Computed values

compound & space group & case & functional & remark & result \\
\hline
cubic CeO2(110) deposited on cubic LaAlO3(110) & - & - & r2SCAN+rVV10 with HSE06 band edges & - & VBO (film relative to the substrate) -0.44 eV; CBO (film relative to the substrate) -1.83 eV \\
orthorhombic Sr2Cu5Zn4 & Fmmm, orthorhombic & - & r2SCAN meta-GGA & - & magnitude of e²qQ/h at the Zn site 12.8 MHz; position of the highest-frequency peak in the zinc NQR spectrum 3.68 MHz \\
monoclinic Ca3NbO6 & P2_1/c, monoclinic & - & r2SCAN meta-GGA & - & resistivity–mean free path product along the worst axis 188 ×10⁻¹⁶ Ω m²; spin polarization of the current -100 % \\
tetragonal Pt3Sb & I4/mmm, tetragonal & - & r2SCAN with spin–orbit coupling & The undoped crystal's own electrons and holes change the coefficient by 10 μV/K or more up to 10²¹ per cm³ at 300 K, up to 10²¹ at 600 K and up to 10²¹ at 900 K, and the second set's often at heavier doping and lower temperature too. Those values, of which some even have their sign reversed, hang on the overlap, and on giving electrons and holes the same relaxation time. HSE06 gives these bands no gap & undoped thermopower at 300 K with ∇T along a -11 uV/K; undoped thermopower at 600 K with ∇T along a -13 uV/K; undoped thermopower at 900 K with ∇T along a -11 uV/K; Seebeck tensor component Scc at 300 K without doping 34 uV/K; Seebeck tensor component Scc at 600 K without doping 38 uV/K; Seebeck tensor component Scc at 900 K without doping 32 uV/K \\
monoclinic CuPdF4 & P2_1/c, monoclinic & - & r2SCAN+rVV10 & - & hull distance 67 meV/atom; cohesive energy Ec 3.60 eV atom⁻¹; density 5.38 g/cm^3 \\
rhombohedral ordered SrTe0.25S0.75 & R-3m, rhombohedral & at 300 K & r2SCAN+rVV10 & - & 50% thermal conductivity accumulation frequency at 100 nm grain size 74 cm^-1; 90% thermal conductivity accumulation frequency at 100 nm grain size 131 cm^-1 \\
Mg4InGa & C2/m & - & r2SCAN meta-GGA & - & elastic tensor component C11 69.7 GPa; elastic tensor component C12 30.4 GPa; elastic tensor component C13 37.7 GPa; elastic tensor component C22 76.1 GPa; elastic tensor component C23 30.1 GPa; elastic tensor component C33 80.9 GPa \\
tetragonal Ti2NiRuSb2 & I-42d, tetragonal & - & r2SCAN meta-GGA & - & maximum thickness-shear electromechanical coupling coefficient k² 6.3 %; highest transverse thin-film piezoelectric coefficient e31,f 1.32 C/m²; maximum energy harvesting figure of merit 6.4 GPa \\